Crystal  Symmetry  Method  Average Pu Bader charge [e]  Average Zn Bader charge [e]  Average As Bader charge [e]
rhombohedral PuZn3As3  R-3, rhombohedral  r2SCAN  1.54  0.55  -1.06